DFT results

## ringwoodite (dimagnesium silicate)
DFT (LDA) results
cell volume: 510.7 Å³
number of atoms in the cell: 56